Simulation summary

- NdFeO3 in Pnma, (100) surface: HSE06, as a correction to r2SCAN (remark: 4f levels left out) surface electron affinity χ calculated with HSE06 3.09 eV, surface IP_HSE06 6.72 eV